Simulation summary

At the DFT-r2SCAN level, a (001)-oriented WO₃ surface in P2₁/c (terminated by O over WO₂) shows a surface relaxation Δz of the outer O atoms (relative to the slab center, outward positive) of 0.18 Å.

According to DFT-r2SCAN, a (100)-oriented CrNiAs₂ surface in Pnnm (terminated by As over CrNi) has a WF of 4.99 eV.